[PET-OMAD-S (machine-learned potential)] Sc₃Pd₂Ga₃Si [P6̄2m, #189]: conventional cell volume = 152.3 Å³, number of atoms in the cell = 9, volume per atom = 16.92 Å³
[SevenNet-l3i5+D3(BJ) (machine-learned potential)] LiSr₂AsO [P4/mmm, #123]: conventional cell volume = 103.6 Å³, number of atoms in the cell = 5